r2SCAN gives orthorhombic BaCa₂ZnS₄ (Cmcm) a hole mass (along c) of 0.52 m_e, a hole mass (along a) of 1.7 m_e and a hole mass (along b) of 2.1 m_e. r2SCAN gives orthorhombic MgGaON (Pca2₁) an elastic constant (C11) of 267 GPa, an elastic constant (C12) of 110 GPa, an elastic constant (C13) of 95.6 GPa, an elastic constant (C22) of 244 GPa, an elastic constant (C23) of 91.9 GPa and an elastic constant (C33) of 279 GPa.